First-principles data

Ti3MoRu2 (space group No. 123) by DFT-r2SCAN -> formation energy -0.58 eV atom⁻¹
CaO3 (space group No. 41), +1.5% biaxial strain in the (001) plane by DFT (LDA) -> softest optical mode frequency at q = 0 (negative if unstable) 75.15 cm^-1, direction-averaged optical dielectric constant 3.375, orientationally averaged refractive index in the long-wavelength limit 1.837
VMoF6 (space group R-3), at 300 K by r2SCAN+U -> third-order force as a percentage of the second-order force for classical thermal displacements 19, 4ph percentage of the scattering rate of heat-carrying modes 10, percent of lattice heat conduction due to interband phonon tunneling 4
Li(O2)4 (space group R-3m) by DFT-r2SCAN (remark: metallic, and in good metals electrons carry most of the heat) -> ratio of bulk to shear moduli (K/G) 1.73, compressional wave velocity 4.09 km s⁻¹, transverse speed of sound 2.34 km s⁻¹, Debye velocity 2.60 km s⁻¹, T_D 336 K, minimum lattice thermal conductivity κ_min 0.92 W/mK
Pm-3m ErMg(100) on Fm-3m GeTe(100) by r2SCAN+rVV10 (remark: this method failed a lab check: work of separation) -> work of separation (WoS) 2.94 J/m^2
La2NiRh2 (space group No. 64) by DFT-r2SCAN -> wavelength of the dip in reflectivity 400 nm, reflectance at the dip minimum 51 %
C11H17Br2N3Zn (space group No. 2) by r2SCAN+rVV10 -> carbon 2p occupation number per atom 2.9, centre of gravity of the occupied C 2p states with respect to the top of the valence band -5.10 eV, bromine 4p occupation number per atom 5.7, centre of gravity of the occupied Br 4p states with respect to the top of the valence band -0.73 eV
Tm3Cu4Ge4 (space group No. 71) by DFT-r2SCAN -> resistivity × MFP, worst axis 45.9 ×10⁻¹⁶ Ω m²
LaZn2 (space group No. 74) by DFT-r2SCAN -> interband ε_2 at 3 eV 7.4, interband ε_2 at 5 eV 7.1
CoSn2F6·6H2O (space group No. 2) by r2SCAN+U+rVV10 -> average Bader volume of Co 9.3 Å3, average Bader volume of Sn 25.7 Å3, average Bader volume of O 18.0 Å3, average Bader volume of H 1.6 Å3, average Bader volume of F 16.1 Å3
Ta2Pd3Se8 (space group No. 55) by DFT-r2SCAN -> bulk modulus B 25 GPa
ordered Ba0.5Sr0.5Mg (space group No. 123) by DFT-r2SCAN -> resistivity × MFP, worst axis 19.4 ×10⁻¹⁶ Ω m²
BaSrCuSi3 (space group No. 69) by DFT-r2SCAN -> Sr quadrupolar coupling magnitude 13.2 MHz, highest zero-field quadrupole resonance frequency of the Sr nuclei 2.20 MHz, main component V_zz of the EFG tensor at Cu 7.00 ×10²¹ V/m², (V_xx − V_yy)/V_zz at the Cu site 0.09, Cu quadrupolar coupling magnitude 37.3 MHz, highest zero-field quadrupole resonance frequency of the Cu nuclei 18.7 MHz
cuspidine (Ca4Si2O7F2), Al at the Si position, site 4e at 0.23 0.19 0.63 by r2SCAN with HSE06 band edges -> free-to-bound emission linewidth at 300 K (electron capture in charge state 0) 0.77 eV
(001) Ba7GaBi2O2 surface (space group No. 139), 14.4 Å film by AM05 -> average DOS within approximately ±0.2 eV of the Fermi level 0.596 states/eV per atom
(110) MnV2O4 surface (space group No. 88), a half layer of Mn termination above 2 O by r2SCAN+U -> surface energy per unit area 1.45 J/m^2